DFT results

Q: What does r²SCAN give for O-site N (NO) in Te–O glass (33.3 at.% Te and 66.7 at.% O) (mean over sites) (remark: the same calculation in HSE06 failed its lab check; a learned potential made the glass)?
A: The transition level above valence band (+1/0) is 1.44 eV, the transition level above valence band (0/-1) is 0.64 eV and the transition level above valence band (+1/-1) is 1.04 eV.

Task: estimate the r²SCAN+U and HSE06 result for CaVP$_2$O$_7$ (P$\bar{1}$, triclinic).
Answer: static dielectric constant 7.5

Task: estimate the HSE result for In on Sn's site in ilmenite-type TiSnO3 (R-3) (remark: further charges may be stable).
Answer: transition level above valence band (0/-1) 0.27 eV and transition level below conduction band (0/-1) 1.63 eV

Task: estimate the r²SCAN result for MgSb2O4 (P42/mbc).
Answer: band edge's slope at 300 K (conduction edge at a fixed lattice) -0.27 meV/K, band edge's zero point shift (conduction edge at a fixed lattice) -165 meV and band edge's shift at 300 K (conduction edge at a fixed lattice) -205 meV

Q: What does r²SCAN with HSE06 band edges give for Ca-site Li (LiCa) in SrCaNF (R3m, rhombohedral) (remark: further charges may be stable)?
A: The zero phonon line (electron capture at charge 0) is 2.07 eV, the relaxation energy (electron capture at charge 0) is 0.62 eV, the mean phonon energy (electron capture at charge 0) is 44 meV, the lower bound on the Huang Rhys factor (electron capture at charge 0) is 14.0, the classical barrier to nonradiative capture (electron capture at charge 0) is 0.84 eV and the emission peak if radiative (electron capture at charge 0) is 1.45 eV.

Task: estimate the r²SCAN+rVV10 result for R$\bar{3}$m Al$_4$C$_3$(0001) deposited on P6$_3$/mmc CaIn$_2$P$_2$(0001).
Answer: work of separation 0.830 J/m², shortest distance across 2.50 Å and interface dipole -0.817 eV

Q: What does GGA-PBEsol give for EuPdGe$_3$ (I4mm, tetragonal) (remark: doubtful: the average over energy may be far from the value at the Fermi level itself, and can even change the other way)?
A: The density of states within about 0.2 eV of the Fermi level is 0.791 states/eV per atom and the spin polarisation near the Fermi level is 57.41 %.

Q: What does r²SCAN give for Mg$_2$Ag$_7$Sn$_2$Sb (Cmmm, orthorhombic)?
A: The field gradient Vzz (Mg) is 0.88 ×10²¹ V/m², the field gradient's asymmetry (Mg) is 0.35, the quadrupole coupling size (Mg) is 4.22 MHz, the highest NQR line (Mg) is 1.24 MHz, the field gradient Vzz (Sn) is 5.83 ×10²¹ V/m² and the field gradient's asymmetry (Sn) is 0.75.